{"formula": "Cr2NiCu", "sg": "P4/mmm", "xc": "PBEsol+DMFT", "Sommerfeld coefficient γ [mJ/(mol K²)]": 16.692}
{"formula": "Co3CuAl2", "sg": "P3m1", "case": "at 3 GPa", "xc": "PBEsol+DMFT", "Sommerfeld coefficient γ [mJ/(mol K²)]": 41.736}